DFT results

TlMoBr5 [P-1] was studied in HSE06, where its largest magnitude of the magnetisation integrated over one Mo-centred atomic sphere equals 1.50 Bohr magnetons.